Calculated properties

We ran r²SCAN+U on La4Co3MnO12 [P-1] (at 300 K) and found that its phononic part of the thermal conductivity for heat flow along the crystallographic a axis is 4.4 W m-1 K-1, its LTC along the b-axis is 3.9 W m-1 K-1 and its phonon thermal conductivity parallel to c is 3.3 W m-1 K-1.
We ran r2SCAN on Mg<sub>2</sub>TaN<sub>3</sub> [Cmc2<sub>1</sub>] (evaluated at temperature T = 600 K) and found that its lattice thermal conductivity is 15 W m-1 K-1, its κ<sub>lat</sub> without phonon-isotope scattering is 15 W m-1 K-1, its κ<sub>L</sub> at 100 nm grain size is 8.5 W m-1 K-1, its phononic thermal diffusivity is 5.3 mm²/s, its ρc_v is 2.85 MJ/(m³ K) and its C<sub>v</sub>-weighted anharmonic phonon linewidth as % of frequency is 1.4.
When MgSnTeO<sub>6</sub> [P321] (evaluated at temperature T = 600 K) is calculated with r2SCAN, the lattice thermal conductivity is 4.1 W m-1 K-1, the κ<sub>lat</sub> without phonon-isotope scattering is 4.1 W m-1 K-1, the κ<sub>L</sub> at 100 nm grain size is 3.0 W m-1 K-1, the phononic thermal diffusivity is 1.2 mm²/s, the ρc_v is 3.27 MJ/(m³ K) and the C<sub>v</sub>-weighted anharmonic phonon linewidth as % of frequency is 2.4.
We ran r2SCAN on SrAl2Si2O8 [P-3c1] (at 600 K) and found that its phononic part of the thermal conductivity for heat flow along the crystallographic a axis is 4.0 W m-1 K-1, its LTC along the b-axis is 4.0 W m-1 K-1 and its phonon thermal conductivity parallel to c is 2.4 W m-1 K-1.